| Compound | Symmetry | Case | Functional | Result |
|---|---|---|---|---|
| Ag4Tl5LiS10 | No. 7 | - | r2SCAN+rVV10 | volume per atom 24.9 Å3/atom |
| Zn12Y(1 1 0) surface | No. 139 | terminated by half a plane of Zn over 2 Zn and 2 Zn | DFT-r2SCAN | surface energy γ 1.32 J/m² |
| GaSiO3 | P-31m | - | DFT-r2SCAN | u_rms,∥c(Ga, 298 K) 0.058 Å; Ga RMS displacement ⊥ c at 298 K 0.064 Å; u_rms,∥c(Si, 298 K) 0.067 Å; Si RMS displacement ⊥ c at 298 K 0.051 Å; u_rms,∥c(O, 298 K) 0.074 Å; O RMS displacement ⊥ c at 298 K 0.061 Å |
| Ba2Cu2O3 | C2/m | electrons | HSE06 + spin-orbit coupling | Seebeck coefficient α for a doping density of 1e+18/cm³ at 900 K -796 μV/K; Seebeck coefficient α for a doping density of 1e+19/cm³ at 900 K -598 μV/K; Seebeck coefficient α for a doping density of 1e+20/cm³ at 900 K -400 μV/K; Seebeck coefficient α for a doping density of 1e+21/cm³ at 900 K -205 μV/K |
| SnCrS2 | No. 12 | - | DFT-r2SCAN | S 3p-band center vs. E_F (occupied states) -3.14 eV |
| Ga2In3As5 | No. 119 | - | DFT-PBEsol | lowest zone-center optical phonon frequency (negative if imaginary) 43.36 cm⁻¹; lattice thermal conductivity (κ_xx + κ_yy + κ_zz)/3 at room temperature 13.95 W/(m K); in-plane (⊥ c) lattice thermal conductivity at room temperature 15.65 W/(m K); mean phonon thermal conductivity κ_ph at room temperature, excluding phonon-isotope scattering 14.00 W/(m K) |
| AgCo | No. 166 | ε_biax = +1.6% in the (0001) plane | DFT-PBEsol | net magnetic moment μ 0.86 μ_B/atom |
| ZnSc2 | No. 63 | - | DFT-r2SCAN | D_calc 4.20 g/cm3; energy relative to competing phases 44 meV per atom; cohesive energy 3.42 eV per atom; total density of states (TDOS) at E_F 1.03 per eV per atom |